DFT results

* fcc gold: GGA-PBE unit cell volume 71.98 Å³, number of atoms in the cell 4
* B₃As₂Sb (space group P3m1): PET-OMAD-S (machine-learned potential) volume of the conventional unit cell (Z = 1) 90.00 Å³, volume per atom 15.00 Å³
* AgInS2 (space group R-3m): GGA-PBEsol unit cell volume (hexagonal axes) 229.9 Å³, number of formula units Z 3, volume per atom 19.16 Å³
* Sn₂GeC (space group P4̄m2): r²SCAN cell volume V 87.57 Å³, number of formula units Z 1
* Ba₄Ga₄SnSe₁₂ (space group P4̄2₁c): r2SCAN+rVV10 cell volume V 1211 Å³, number of formula units Z 2
* ZrWTe4 (space group Pc): GGA-PBE volume of the unit cell 339.4 Å³, number of atoms in the cell 12
* Ti₃Ta₂C₅ (space group C2/m): r²SCAN unit cell volume 211.2 Å³, number of atoms in the cell 20
* BeNaAgSiSe4 (space group I-4): LDA unit cell volume (Z = 2) 349.0 Å³
* KNO3 phase IV (space group Pnma): GGA-PBE (remark: doubtful: it relaxed to a cell whose proportions differ from the given one's by over 8%) unit cell volume 330.8 Å³, number of atoms in the cell 20
* Li₇W₅O₁₆ (space group P1̄): r2SCAN+U volume of the conventional unit cell (28 atoms) 308.6 Å³
* InGa₂PSb₂ (space group I4̄m2): PET-OMat-S (machine-learned potential) volume of the unit cell 345.0 Å³, number of atoms in the cell 12, volume per atom 28.75 Å³
* CaMgO2 (space group P3121): rigid-ion Morse (force field) conventional cell volume (Z = 3) 169.9 Å³
* WSn (space group I4/mmm): HSE06 volume of the unit cell 162.9 Å³, number of atoms in the cell 8, volume per atom 20.36 Å³
* RbCdSbCl₆ (space group P312): GGA-PBEsol volume of the conventional unit cell 290.6 Å³, number of atoms in the cell 9
* LiAg3TiSe4 (space group P-43m): r²SCAN conventional cell volume (9 atoms) 230.5 Å³
* Ag₂CuF₆ (space group P2₁/c): r2SCAN+U cell volume (Z = 2) 264.6 Å³